Calculated properties

Task: estimate the r2SCAN meta-GGA result for CsRbMgCdP2 [Pmm2].
Answer: unit-cell volume (6 atoms) 171.0 Å³